When Al(SH)Se in Cm is calculated with r2SCAN+rVV10 shifted to the HSE06 gap, the direct absorption edge (α = 1 μm⁻¹) is 4.01 eV, the theoretical onset energy in excess of the band gap E$_g$ is 0.91 eV, the direct absorption edge (α = 10 μm⁻¹) is 4.91 eV, the linear absorption coefficient (direct transitions, 589 nm) is 0.00 per μm and the ideal solar cell efficiency η (thickness L = 0.5 μm, direct absorption) is 0.9 %.
When monoclinic ordered SrBr$_{1.5}$Cl$_{0.5}$ in C2/m, #12 is calculated with r2SCAN+rVV10 shifted to the HSE06 gap, the direct absorption edge (α = 1 μm⁻¹) is 5.91 eV, the theoretical onset energy in excess of the band gap E$_g$ is 0.15 eV, the direct absorption edge (α = 10 μm⁻¹) is 6.60 eV, the linear absorption coefficient (direct transitions, 589 nm) is 0.00 per μm and the ideal solar cell efficiency η (thickness L = 0.5 μm, direct absorption) is 0.0 %.
When rhombohedral rubidium thallium vanadium fluoride RbTl$_2$V$_3$F$_{12}$ in R$\bar{3}$m, #166 is calculated with r2SCAN+U shifted to the HSE06 gap, the direct absorption edge (α = 1 μm⁻¹) is 3.48 eV, the theoretical onset energy in excess of the band gap E$_g$ is 0.33 eV, the direct absorption edge (α = 10 μm⁻¹) is 7.00 eV, the linear absorption coefficient (direct transitions, 589 nm) is 0.00 per μm and the ideal solar cell efficiency η (thickness L = 0.5 μm, direct absorption) is 1.0 %.
When rhombohedral potassium lead beryllium bromide K$_2$PbBeBr$_6$ in R3, #146 is calculated with r2SCAN+rVV10 shifted to the HSE06 gap, the direct absorption edge (α = 1 μm⁻¹) is 4.74 eV, the theoretical onset energy in excess of the band gap E$_g$ is 0.10 eV, the direct absorption edge (α = 10 μm⁻¹) is 4.82 eV, the linear absorption coefficient (direct transitions, 589 nm) is 0.00 per μm and the ideal solar cell efficiency η (thickness L = 0.5 μm, direct absorption) is 0.0 %.
When orthorhombic cesium rubidium lead fluoride CsRbPb$_2$F$_6$ in Amm2, #38 is calculated with r2SCAN shifted to the HSE06 gap, the direct absorption edge (α = 1 μm⁻¹) is 4.97 eV, the theoretical onset energy in excess of the band gap E$_g$ is 0.36 eV, the direct absorption edge (α = 10 μm⁻¹) is 5.40 eV, the linear absorption coefficient (direct transitions, 589 nm) is 0.00 per μm and the ideal solar cell efficiency η (thickness L = 0.5 μm, direct absorption) is 0.0 %.
When monoclinic TlSeO$_2$F in P2$_1$/m, #11 is calculated with r2SCAN+rVV10 shifted to the HSE06 gap, the direct absorption edge (α = 1 μm⁻¹) is 3.88 eV, the theoretical onset energy in excess of the band gap E$_g$ is 0.13 eV, the direct absorption edge (α = 10 μm⁻¹) is 4.00 eV, the linear absorption coefficient (direct transitions, 589 nm) is 0.00 per μm and the ideal solar cell efficiency η (thickness L = 0.5 μm, direct absorption) is 0.1 %.
When triclinic rubidium neptunium chloride Rb$_2$NpCl$_8$ in P$\bar{1}$, #2 is calculated with r2SCAN+rVV10 shifted to the HSE06 gap, the direct absorption edge (α = 1 μm⁻¹) is 3.68 eV, the theoretical onset energy in excess of the band gap E$_g$ is 0.17 eV, the direct absorption edge (α = 10 μm⁻¹) is 4.76 eV, the linear absorption coefficient (direct transitions, 589 nm) is 0.00 per μm and the ideal solar cell efficiency η (thickness L = 0.5 μm, direct absorption) is 0.5 %.
We ran r2SCAN+rVV10 shifted to the HSE06 gap on orthorhombic cesium copper sulfide CsCuS$_4$ in P2$_1$2$_1$2$_1$, #19 and found that its direct absorption edge (α = 1 μm⁻¹) is 2.87 eV, its theoretical onset energy in excess of the band gap E$_g$ is 0.03 eV, its direct absorption edge (α = 10 μm⁻¹) is 2.93 eV, its linear absorption coefficient (direct transitions, 589 nm) is 0.00 per μm and its ideal solar cell efficiency η (thickness L = 0.5 μm, direct absorption) is 6.1 %.